Within DFT-PBEsol, In3Ga2P5 (space group C2, #5) is found to have a cell volume V of 462.1 Å³, a number of formula units Z of 2 and a volume per atom of 23.11 Å³.

Ta2N2PF (space group Pc, #7) was studied in rev-vdW-DF2, where its volume of the unit cell equals 160.9 Å³ and its number of formula units Z equals 2.

Within SevenNet-l3i5 (machine-learned potential), V3Al2C2N3 (space group R3m, #160) is found to have a unit cell volume (hexagonal axes, 30 atoms) of 265.4 Å³ and a volume per atom of 8.845 Å³.

Au3InBi (space group P2/m) was studied in DFT-PBE, where its unit cell volume equals 239.9 Å³, its number of atoms in the cell equals 10 and its volume per atom equals 23.99 Å³.

AgMgBO3 (space group P-1) was studied in DFT (LDA), where its volume of the conventional unit cell equals 127.2 Å³, its number of atoms in the cell equals 12 and its volume per atom equals 10.60 Å³.

Zr3GeP (space group Cmcm, #63) was studied in DFT-PBEsol, where its unit-cell volume (20 atoms) equals 388.1 Å³.

lithium bismuthide (space group P3m1, #156) was studied in DFT-r2SCAN, where its unit cell volume equals 398.0 Å³, its number of formula units Z equals 5 and its volume per atom equals 19.90 Å³.

ZrSSe (space group P3m1) was studied in PBE+D3(BJ), where its conventional cell volume equals 69.27 Å³ and its number of atoms in the cell equals 3.

Within DFT-PBEsol, GaAl2AsSb2 (space group Cm, #8) is found to have a cell volume V of 322.1 Å³ and a number of atoms in the cell of 12.

Within DFT-r2SCAN, HfCuSi (space group Pnma, #62) is found to have a unit-cell volume (12 atoms) of 179.8 Å³.

Within r2SCAN+rVV10, Na2AsTe2 (space group P212121, #19) is found to have a unit cell volume (Z = 8) of 1173 Å³.

beta-tantalum metal (space group P42/mnm, #136) was studied in DFT-PBEsol, where its unit cell volume (30 atoms) equals 540.6 Å³.

HfNiAs (space group Pnma, #62) was studied in DFT-PBE, where its volume of the unit cell equals 183.2 Å³, its number of atoms in the cell equals 12 and its volume per atom equals 15.27 Å³.

kawazulite (Bi2Te2Se) was studied in rVV10, where its unit cell volume (hexagonal axes, Z = 3) equals 516.8 Å³.

Ca2MnFeO5 (space group Ima2) was studied in r2SCAN+U, where its unit-cell volume (Z = 4) equals 441.7 Å³.

Within DFT-r2SCAN, barium titanium sulfide (space group P63/mmc, #194) is found to have a cell volume (20 atoms) of 460.0 Å³ and a volume per atom of 23.00 Å³.

Within DFT-r2SCAN, Rb2Na2Cu2SbP (space group Pm) is found to have a unit cell volume of 213.1 Å³, a number of atoms in the cell of 8 and a volume per atom of 26.64 Å³.

Within SG4, Ti3NbCo4Ni2Al2 (space group Cm, #8) is found to have a cell volume (Z = 2) of 304.4 Å³.

Co5O8 (space group C2, #5) was studied in r2SCAN+U, where its volume of the unit cell (26 atoms) equals 257.4 Å³.

Within OFR2, Ti2TaGeSi5 (space group C2, #5) is found to have a cell volume (18 atoms) of 258.0 Å³.

SnCoGe (space group F-43m) was studied in DFT-PBEsol, where its conventional cell volume (Z = 4) equals 202.4 Å³ and its volume per atom equals 16.87 Å³.

NaPb2O6I (space group Fm-3m) was studied in SevenNet-0 (machine-learned potential), where its unit cell volume (Z = 4) equals 570.5 Å³.

Within DFT-HSE06, Ta4NbV2 (space group Cmmm, #65) is found to have a unit-cell volume (14 atoms) of 235.4 Å³.

Within DFT-r2SCAN, AgAuSe (space group C2/m, #12) is found to have a volume of the unit cell of 276.5 Å³, a number of atoms in the cell of 12 and a volume per atom of 23.04 Å³.